formula & space group & system & functional & result \\
\hline
Bi2Pt2O7 & Fd-3m & Pt on Bi's site & r²SCAN with HSE06 band edges & E(+1/-1) - E$_{VBM}$ 0.69 eV; E$_{CBM}$ - E(+1/-1) 1.40 eV \\
Ge$_{2}$HgMgP$_{4}$ & I-4, no. 82 & -1.2% uniaxial strain along [001] & r²SCAN & volume per atom 22 Å^3/atom \\
Sr2Pd6AlAs & #166 & - & r²SCAN & Al quadrupolar coupling magnitude 20.3 MHz; highest-frequency Al NQR line 6.09 MHz; As-site V$_{zz}$ 5.43 ×10²¹ V/m²; (V$_{xx}$ − V$_{yy}$)/V$_{zz}$ at the As site 0.00; As quadrupolar coupling magnitude 40.9 MHz; highest-frequency As NQR line 20.4 MHz \\
Bi$_{3}$Pd$_{3}$Sr & P6$_{3}$/m, no. 176 & - & r²SCAN+rVV10 & interband imaginary permittivity ε″ at 0.5 eV 74; interband imaginary permittivity ε″ at 0.75 eV 51; interband imaginary permittivity ε″ at 1 eV 32; interband imaginary permittivity ε″ at 1.25 eV 24; interband imaginary permittivity ε″ at 1.5 eV 19; interband imaginary permittivity ε″ at 2 eV 17 \\